DFT results

Crystal  Space group  Method  Frequency of the most intense IR-active phonon [cm^-1]  Integrated intensity of the strongest infrared absorption band [km/mol]  IR intensity summed over all modes [km/mol]  Highest polar longitudinal optical phonon frequency [cm^-1]
BaTb2O4  Pnma  DFT-r2SCAN  243  1969  5704  579
barium hexafluoroplumbate (BaPbF6)  R-3  DFT-r2SCAN  457  547  1580  525
Zn3MoN4  Pmn21  DFT-r2SCAN  665  2316  8992  849
weberite-type La3TaO7  Cmcm  DFT-r2SCAN  241  2291  13216  650
(ClO2)GeF5  C222_1  r2SCAN+rVV10 and r2SCAN  714  168  2217  1369
SrBiGaO5  C2/c  DFT-r2SCAN  620  996  5353  722
Ba2MgF6  I4/mmm  DFT-r2SCAN  216  488  2191  593
SrZrSi3O9  P-6c2  DFT-r2SCAN  925  3411  12122  1123
NaBa4CuO4(CO3)2  I-42m  DFT-r2SCAN  1418  3069  10674  1482
HgSnS  P3m1  r2SCAN+rVV10 and r2SCAN  210  560  681  325
Zn4SeS3  R3m  DFT-r2SCAN  265  1053  2003  338
AuTa2F12  P-1  r2SCAN+rVV10 and HSE06  599  973  4213  740